We ran r²SCAN on Cu2SiSe3 in Cmc21 and found that its refractive indices for light polarised (along a) is 3.049, its refractive indices for light polarised (along b) is 3.025 and its refractive indices for light polarised (along c) is 3.239. We ran r²SCAN+rVV10 on NiTe<sub>2</sub> (0001) deposited on MoO<sub>3</sub> (100) (remark: this method failed a lab check: work of separation) and found that its work of separation is 0.318 J/m². We ran r²SCAN with HSE06 band edges on a Li substitutional on Sr (Li<sub>Sr</sub>) in SrTeO<sub>4</sub> in Pbcn and found that its transition level above valence band (0/-1) is 1.84 eV and its transition level below conduction band (0/-1) is 2.48 eV. We ran r²SCAN shifted to the HSE06 gap on LiZn<sub>2</sub>F<sub>5</sub> in Cmcm and found that its refractive index at long wavelengths is 1.43, its electronic permittivity is 2.05, its refractive index at 589 nm is 1.44, its birefringence at long wavelengths is 0.001, its birefringence at 589 nm is 0.001 and its Abbe number is 89.